Crystal, Symmetry, Method, Result
Li2UPu3S6, "C2/m, No. 12", DFT-r2SCAN, magnetic moment 0.00 μB/formula unit
KAlHF3, "Pmmm, No. 47", r2SCAN+rVV10, net moment per formula unit 0.00 μB